Computed values

[r2SCAN+rVV10] KRh2P2 (I4/mmm): E_f = -0.83 eV/atom
[r²SCAN] orthorhombic Ca3H2Sn (Cmcm, No. 63): E_f = -0.75 eV/atom
[r²SCAN] tetragonal Hf2In5 (P4/mbm, No. 127): E_f = -0.25 eV/atom
[RPBE] tetragonal Hf2Li (I4/mmm, No. 139): E_f = 0.15 eV/atom
[r²SCAN] monoclinic Fe4MnS4Y (P2/m, No. 10): E_f = -0.68 eV/atom
[r2SCAN+rVV10] hexagonal GeSe: E_f = -0.24 eV/atom; vs lab value: GeSe (Pnma): formation enthalpy -50.3 kJ/mol (298.15 K, fluorine combustion calorimetry)
[r²SCAN] rhombohedral AlAuGa (R-3m, No. 166), superlattice period 2 + 2: E_f = -0.35 eV/atom
[r²SCAN] TlCrS2 (R3m): E_f = -0.61 eV/atom
[r²SCAN] BeGaAsTe (R3m): E_f = -0.45 eV/atom
[r²SCAN] trigonal AsCrSeZn (P3m1, No. 156): E_f = -0.46 eV/atom
[r²SCAN] Ti4H (Pm-3m): E_f = -0.09 eV/atom
[r²SCAN] orthorhombic C4LuNdNi2 (Amm2, No. 38): E_f = -0.39 eV/atom